{"formula": "Mn₂BiI", "sg": "P3m1", "xc": "GGA-PBE", "magnetic moment [μB per formula unit]": 0.00}